LaPtNAs (P4/nmm) / HSE06 hybrid DFT / unit cell volume (8 atoms): 143.5 Å³
orthorhombic intermetallic Ag$_{4}$Al (Immm) / DFT-LDA / cell volume: 157.7 Å³ / number of formula units Z: 2
tetragonal barium scandium indium nitride (Ba$_{3}$ScInN$_{4}$) (P4/nmm) / r2SCAN meta-GGA / unit cell volume: 380.7 Å³ / number of formula units Z: 2
Mg2HgO3 (R-3m) / r2SCAN+D3(BJ)-ATM / unit cell volume (hexagonal axes): 210.1 Å³ / number of atoms in the cell: 18
Na2TaNbO6 (R3) / DFT (PBE) / cell volume (hexagonal axes): 399.3 Å³ / number of atoms in the cell: 30
Cd4Mg3S2Se5 (R3m) / DFT (PBEsol) / volume of the conventional unit cell (hexagonal axes): 869.3 Å³ / number of formula units Z: 3
CaHfO3 (R-3) / r2SCAN+D3(BJ) / cell volume (hexagonal axes, 30 atoms): 401.0 Å³
hexagonal PtSn / DFT-LDA / cell volume: 77.99 Å³ / number of formula units Z: 2
rhombohedral iron indium oxide (FeInO$_{3}$) (R32) / DFT (PBEsol) (remark: not the ground state) / unit cell volume (hexagonal axes): 343.5 Å³ / number of formula units Z: 6
CaNi5N4 (P-1) / r2SCAN meta-GGA / conventional cell volume (40 atoms): 491.6 Å³
monoclinic intermetallic WRh$_{6}$Pt$_{2}$Zn (C2/m) / r2SCAN meta-GGA / unit cell volume: 283.8 Å³ / number of atoms in the cell: 20 / volume per atom: 14.19 Å³
Mg2Cu3Sb (P-3m1) / r2SCAN+SOC / unit cell volume: 97.23 Å³ / number of formula units Z: 1 / volume per atom: 16.21 Å³